Computed values

Q: What does r2SCAN give for hexagonal gadolinium yttrium oxide GdYO2 (P63/mmc)?
A: The 2p orbital population per O atom (occupied states) is 4.9 and the E_F-referenced center of mass of the occupied O 2p partial DOS is -5.18 eV.

Task: estimate the r2SCAN result for monoclinic MgSiPAs (Cc).
Answer: formation enthalpy -0.47 eV atom⁻¹

Task: estimate the r2SCAN+rVV10 result for hexagonal Eu-Bi compound Eu5Bi3 (P63/mcm).
Answer: real part ε_1 of the complex permittivity for 633 nm light 11 and ε″(633 nm) 8.9

Q: What does r2SCAN give for CaSnO3 (R-3) (+2.25% shear strain between [0001] and [1-100])?
A: The electron effective mass is 0.38 m0.

Task: estimate the r2SCAN result for tetragonal Nb-Mo-Co compound Nb5Mo4Co (P4/mmm).
Answer: spectral width of the hyperbolic regime 0.00 eV and mean imaginary part of the interband dielectric function from 800 to 2500 nm 55

Task: estimate the r2SCAN result for tetragonal strontium lanthanum boride SrLa2B18 (P4/mmm).
Answer: 5d orbital population per La atom (occupied states) 1.6, E_F-referenced center of mass of the occupied La 5d partial DOS -4.74 eV, 4f orbital population per La atom (occupied states) 0.2, E_F-referenced center of mass of the occupied La 4f partial DOS -2.76 eV, 2p orbital population per B atom (occupied states) 2.4 and E_F-referenced center of mass of the occupied B 2p partial DOS -5.56 eV

Task: estimate the r2SCAN+rVV10 result for orthorhombic C12H10Br2CdN4S4 (P21212).
Answer: zz component of the Cd electric-field-gradient tensor in its principal axis system -3.89 ×10²¹ V/m², asymmetry parameter of the electric field gradient at Cd 0.86, zz component of the Br electric-field-gradient tensor in its principal axis system 21.3 ×10²¹ V/m², asymmetry parameter of the electric field gradient at Br 0.14, unsigned quadrupole coupling constant (QCC) of Br 159 MHz and maximum bromine nuclear quadrupole resonance (NQR) frequency 79.9 MHz

Task: estimate the r2SCAN result for tetragonal scandium hafnium tantalum oxide ScHfTaO6 (P42nm).
Answer: dominant Raman mode frequency 628 cm-1, percentage of the total Raman spectral area in the strongest line 32, scattering efficiency of the most intense Raman band 170 ×10⁻⁹ per cm per sr, total Raman efficiency S_tot 530 ×10⁻⁹ per cm per sr and average electronic contribution to the dielectric constant 4.67

Q: What does HSE03 give for orthorhombic Ti-Mo compound TiMo3 (Immm)?
A: The softest optical mode frequency at q = 0 (negative if unstable) is 186.1 cm-1.

Q: What does r2SCAN with HSE06 band edges give for the point defect Mg_Na in monoclinic sodium zinc phosphate (NaZnPO4) (P21/c) (in the growth that favours it most) (remark: further charges may be stable)?
A: The formation energy E_f of the defect with charge +1 for a Fermi level at the top of the valence band is -2.79 eV and the formation energy E_f of the defect with charge 0 for a Fermi level at the top of the valence band is 2.15 eV.

Q: What does r2SCAN give for tetragonal ordered ZnSn0.5Si0.5As2 (I-42m)?
A: The formation energy relative to the convex hull is 15 meV per atom, the E_coh is 3.05 eV atom⁻¹, the calculated density is 5.16 g cm⁻³ and the energy of formation including the spin-orbit interaction is -0.255 eV atom⁻¹.

Q: What does r2SCAN+SOC give for Sr3PoO6 (P21/c)?
A: The VB spin splitting is 0.00 meV, the linear-in-k valence-band spin-splitting parameter is 0.00 eV Å, the spin-splitting energy ΔE (CB) is 0.00 meV and the coefficient α of the linear-in-k spin splitting in the conduction band is 0.00 eV Å.

Q: What does r2SCAN+rVV10 give for Tl3VSe4 (I-43m)?
A: The elastic shear modulus is 9 GPa and the E-modulus is 24 GPa.

Task: estimate the HSE06 result for monoclinic lead hafnium rhenium oxide Pb2HfReO6 (C2/m).
Answer: calculated direct band gap 1.56 eV

Task: estimate the HSE06 result for HoAsO4 (I41/amd) (remark: 4f levels left out).
Answer: calculated bandgap 6.13 eV

Q: What does r2SCAN give for tetragonal CeOF2 (P4/mmm)?
A: The formation enthalpy is -3.80 eV atom⁻¹.

Task: estimate the r2SCAN+rVV10 result for the rhombohedral ZnInAsTe (11-20) surface (R3m).
Answer: surface energy per unit area 0.58 J m⁻²

Q: What does r2SCAN+rVV10 give for tetragonal lithium copper tantalum selenide LiCu2TaSe4 (P-42m)?
A: The formation energy relative to the convex hull is 20 meV per atom, the E_coh is 4.38 eV atom⁻¹, the calculated density is 5.43 g cm⁻³ and the energy of formation including the spin-orbit interaction is -0.750 eV atom⁻¹.

Task: estimate the r2SCAN result for orthorhombic Co-Pd compound CoPd5 (Cmmm).
Answer: magnetic moment at the Co site 2.36 μ_B

Task: estimate the MVS result for alpha-AgGaO2 (R-3m) (+2.25% biaxial strain in the (0001) plane, other dimensions held) (remark: doubtful).
Answer: harmonic average of the effective mass of holes over crystal directions 1.172 m0

Task: estimate the r2SCAN result for rhombohedral B2AsSb (R3m) (-1.5% uniaxial strain along [1-100]).
Answer: V/N 15.8 Å^3/atom

Task: estimate the r2SCAN result for Na2MgHfSe4 (P2/m).
Answer: unsigned quadrupole coupling constant (QCC) of Hf 978 MHz and maximum hafnium nuclear quadrupole resonance (NQR) frequency 209 MHz

Q: What does r2SCAN+rVV10 give for tetragonal Sr5Sb2OS (P4/mmm)?
A: The 11 component of the elastic stiffness tensor in Voigt notation is 94.4 GPa, the 12 component of the elastic stiffness tensor in Voigt notation is 19.7 GPa, the 13 component of the elastic stiffness tensor in Voigt notation is 23.6 GPa, the 33 component of the elastic stiffness tensor in Voigt notation is 94.7 GPa, the 44 component of the elastic stiffness tensor in Voigt notation is 26.6 GPa and the 66 component of the elastic stiffness tensor in Voigt notation is 31.6 GPa.

Task: estimate the r2SCAN+SOC result for tetragonal Sc-Ni-Cu compound Sc2Ni9Cu (P4/mmm).
Answer: m_orb(Cu) for M ∥ c 0.007 μ_B and m_orb(Cu) for M ∥ a 0.004 μ_B

Task: estimate the r2SCAN-L result for orthorhombic Ti-V-Mn compound TiV2Mn (Immm).
Answer: calculated bandgap 0.00 eV

Task: estimate the r2SCAN+rVV10 result for tetragonal silver cadmium aluminum selenide AgCd2AlSe4 (I-42m).
Answer: formation energy relative to the convex hull 0.0 meV per atom, E_coh 3.27 eV atom⁻¹ and calculated density 5.33 g cm⁻³

Task: estimate the r2SCAN+U+rVV10 result for triclinic FeAuBr3Cl (P1).
Answer: T_N 11 K, T_MF 18 K, Weiss constant θ -25 K, magnon bandwidth 2.3 meV, fastest spin-wave speed 1.8 km s⁻¹ and lowest magnon velocity 0.25 km s⁻¹

Q: What does r2SCAN give for rhombohedral Ba-Cu-Ga compound BaCu2Ga (R-3m)?
A: The bulk modulus K is 56 GPa.

Task: estimate the r2SCAN result for a film with its surfaces parallel to the (101) planes of Sc-Pd-Al compound Sc5Pd4Al (about 10 Å thick ({510} on the underlying cubic axes)).
Answer: density of states within about 0.2 eV of the Fermi energy 0.708 states/eV per atom

Q: What does r2SCAN give for Sc2TiCu (P4/mmm)?
A: The color coordinate L* is 79, the redness (a*) is -2, the colour coordinate b* is 8 and the C* value in CIELAB color space is 8.

Q: What does r2SCAN give for the (111) surface of PdGa2Te4 (I4/m) (remark: may be polar)?
A: The surface energy per unit area is 0.43 J m⁻².

Q: What does r2SCAN+rVV10 give for triclinic ordered TaTe1.5S0.5 (P-1)?
A: The plasma frequency ω_p is 1.84 eV, the RMS Fermi velocity is 3.08 ×10⁵ m/s, the resistivity–mean free path product (ρλ) is 49.5 ×10⁻¹⁶ Ω m², the ω_p,min is 1.47 eV, the highest plasma frequency ω_p in any direction is 2.30 eV and the product of bulk resistivity and mean free path (ρ_0λ) along the optimal axis is 34.5 ×10⁻¹⁶ Ω m².